First-principles data

B2NP in P-4m2 was studied in optB88-vdW, where its lowest zone-centre optic mode frequency (negative when imaginary) equals 414.8 cm⁻¹.